Computed values

Ti6PdGaN2 (space group Fm-3m)
functional: r2SCAN meta-GGA
450 nm reflectance: 46 %
550 nm reflectance: 59 %
633 nm reflectance: 57 %
650 nm reflectance: 57 %

Ga2Au5Cu (space group Pbam, No. 55)
functional: r2SCAN meta-GGA
450 nm reflectance: 64 %
550 nm reflectance: 69 %
633 nm reflectance: 72 %
650 nm reflectance: 72 %

B2 RuHf
functional: r2SCAN meta-GGA
450 nm reflectance: 46 %
550 nm reflectance: 50 %
633 nm reflectance: 53 %
650 nm reflectance: 53 %

ZnCu2SbS4 (space group I-42m, No. 121)
functional: r2SCAN meta-GGA
450 nm reflectance: 29 %
550 nm reflectance: 28 %
633 nm reflectance: 27 %
650 nm reflectance: 26 %

AlGaZnSc (space group Pmmm, No. 47)
functional: r2SCAN meta-GGA
450 nm reflectance: 66 %
550 nm reflectance: 61 %
633 nm reflectance: 58 %
650 nm reflectance: 57 %

Hf5Rh6Pd (space group Immm)
functional: r2SCAN meta-GGA
450 nm reflectance: 43 %
550 nm reflectance: 44 %
633 nm reflectance: 48 %
650 nm reflectance: 49 %

AlPd3Y2 (space group P6_3/mmc, No. 194)
functional: r2SCAN meta-GGA
450 nm reflectance: 56 %
550 nm reflectance: 59 %
633 nm reflectance: 60 %
650 nm reflectance: 59 %

ZnZr2P (space group Amm2, No. 38)
functional: r2SCAN meta-GGA
450 nm reflectance: 43 %
550 nm reflectance: 43 %
633 nm reflectance: 49 %
650 nm reflectance: 50 %

GaNi2Ho6 (space group Immm, No. 71)
functional: r2SCAN meta-GGA
450 nm reflectance: 50 %
550 nm reflectance: 55 %
633 nm reflectance: 57 %
650 nm reflectance: 58 %

Pd6Mg2BAs (space group P-1, No. 2)
functional: r2SCAN meta-GGA
450 nm reflectance: 49 %
550 nm reflectance: 56 %
633 nm reflectance: 56 %
650 nm reflectance: 56 %

MoW5 (space group C2/m, No. 12)
functional: r2SCAN meta-GGA
450 nm reflectance: 52 %
550 nm reflectance: 56 %
633 nm reflectance: 55 %
650 nm reflectance: 55 %

Al2Sc6ON (space group Fm-3m, No. 225)
functional: r2SCAN meta-GGA
450 nm reflectance: 56 %
550 nm reflectance: 57 %
633 nm reflectance: 56 %
650 nm reflectance: 57 %